Simulation summary

crystal; symmetry; case; method; remark; result
amorphous Ta28.57O71.43; -; carbon interstitial, averaged over sites; HSE06; "this method failed its lab check; a learned potential made the glass"; "transition level ε(4+/2+) measured from the VBM 3.05 eV; transition level ε(4+/2+) measured down from the CBM 1.84 eV; transition level ε(2+/0) measured from the VBM 3.84 eV; transition level ε(2+/0) measured down from the CBM 1.04 eV; transition level ε(0/2-) measured from the VBM 3.80 eV; transition level ε(0/2-) measured down from the CBM 1.09 eV"
Mg4Pd5Bi4; R3m; indium substitutional on magnesium (13-fold site), 25% In substitution; rev-vdW-DF2; -; density of electronic states g(E) within roughly 0.4 eV on either side of the Fermi level 0.338 states/eV per atom
CoC14N2H18O5; Pm; phosphorus substitutional on oxygen (site 1 of 5), site fraction 1/5; HSE06; doubtful; calculated max. energy gap near EF 1.978 eV
Rb2SCl6; Fm-3m; cell parameters taken from Rb2SeCl6; PBEsol; -; "lowest zone-center optical phonon frequency (negative if imaginary) 42.46 cm^-1; mean clamped-ion dielectric constant 3.538; directionally averaged long-wavelength refractive index 1.881; signed birefringence (nε − nω) 0.000"
Rb4SSe; P4/mmm; cell parameters taken from K4SSe; WC; -; calculated bandgap 2.14 eV
Pt5Cu; P-62m; +3.6% shear strain between [0001] and [1-100]; PBEsol; -; "density of electronic states g(E) within roughly 0.2 eV on either side of the Fermi level 1.589 states/eV per atom; E(ε) − E(0) 2.635 meV/atom; shearing stress (τ) 1.575 GPa"
La3Pd5Si; Imma; -; r2SCAN+rVV10; -; heat of formation -0.91 eV per atom
I-4 Ni3P(110) on P4mm PbTiO3(100); -; -; r2SCAN+rVV10; -; "minimum atom–atom distance between film and substrate 1.95 Å; interface dipole Δ 0.62 eV"
BaIrB; P4/nmm; -; r2SCAN+rVV10; -; "absolute value of the nuclear quadrupole coupling constant of boron 0.956 MHz; maximum boron nuclear quadrupole resonance (NQR) frequency 0.478 MHz"
ZrSeS2 (101) surface; P21/m; terminated by S over ZrS, Se and S, from the bulk band edges; HSE06; -; surface electron affinity (EA) 4.25 eV
marcasite-type RuTe2; Pnnm; (101) surface, ending in Te over Ru, from the bulk band edges; HSE06; -; surface ionization potential (IP) 4.87 eV
Mg2Cd3TeS4; Cmc21; -; r2SCAN; -; K0 54 GPa